DFT results

| formula | symmetry | functional | result |
|---|---|---|---|
| cubic perovskite neodymium aluminate | - | r2SCAN meta-GGA | electron polaron coupling constant α 1.97; electron polaron binding energy 131 meV; polaron mass for electrons 0.61 m₀; hole Fröhlich coupling constant 3.16; binding energy of the hole polaron 214 meV; polaron-renormalised hole mass 2.9 m₀ |
| CaLaPt8Ga2 | P6/mmm | r2SCAN meta-GGA | electronic density of states N(E_F) with SO coupling 0.45 per eV per atom |